First-principles data

1. BaZnCm2O5 (I4/mcm, #140): r²SCAN E above hull 0.0 meV per atom, E_coh 5.78 eV per atom, volumetric mass density 9.92 g/cm³, total magnetization 0.00 μB per formula unit, ΔHf (incl. SOC) -2.953 eV per atom
2. C10H20N2O3 (P1, #1): r2SCAN+rVV10 E above hull 94 meV per atom, E_coh 4.40 eV per atom, volumetric mass density 1.24 g/cm³
3. NaPu(PO4)2 (C2/m): r²SCAN E above hull 86 meV per atom, E_coh 5.36 eV per atom, volumetric mass density 4.39 g/cm³, ΔHf (incl. SOC) -2.574 eV per atom
4. CsRbGa2I8 (cesium rubidium gallium iodide) (R-3, #148): r2SCAN+rVV10 E above hull 16 meV per atom, E_coh 2.61 eV per atom, volumetric mass density 4.20 g/cm³, ΔHf (incl. SOC) -0.992 eV per atom